rMS-RPBEl run on rhombohedral ZnIn₄P₄Se (R3m, No. 160) (remark: doubtful: it includes the strain energy of another functional's geometry) finished: formation energy = -0.3 eV per atom
HSE06 run on triclinic In₂Al₂AsSb₃ (P1, No. 1) finished: formation energy = -0.3 eV per atom
GGA-PBEsol run on trigonal InGa₅N₆ (P3m1, No. 156) finished: formation energy = -0.4 eV per atom
LDA run on tetragonal K₂SCl₄I₂ (I4/mmm, No. 139) finished: formation energy = -1.1 eV per atom
r²SCAN run on BaRh2Cu (R3m) finished: formation energy = -0.1 eV per atom
HSE06 run on Pt5Cu7 (Cmmm) finished: formation energy = -0.1 eV per atom
r²SCAN run on monoclinic SrAg₂SnF₈ (P2/m, No. 10) finished: formation energy = -2.6 eV per atom
r²SCAN run on hexagonal Yb₂Fe₁₂P₇ (P6̄, No. 174) finished: formation energy = -0.5 eV per atom
BLYP run on orthorhombic Pt₃ZnSb₂ (Cmcm, No. 63) (remark: doubtful: it includes the strain energy of another functional's geometry) finished: formation energy = -0.4 eV per atom
r2SCAN+rVV10 run on monoclinic Tl₃LaEr₂Te₆ (C2/m, No. 12) finished: formation energy = -1.2 eV per atom
rSCAN run on cubic MoReIrGe (F4̄3m, No. 216) finished: formation energy = 0.3 eV per atom
r2SCAN+rVV10 run on orthorhombic Hf₆PtC₄ (Cmcm, No. 63) finished: formation energy = -1.1 eV per atom
r²SCAN run on tetragonal Sc₃AuO (P4/mbm, No. 127) finished: formation energy = -1.8 eV per atom
r2SCAN+U run on monoclinic Pb₂CeMnO₆ (C2/m, No. 12) finished: formation energy = -2.1 eV per atom
PET-OMat-S (machine-learned potential) run on SrNiAgGe (P4/nmm) finished: formation energy = -0.3 eV per atom
r²SCAN run on hexagonal Zr₄SnAsN₂ (P6̄m2, No. 187) finished: formation energy = -1.4 eV per atom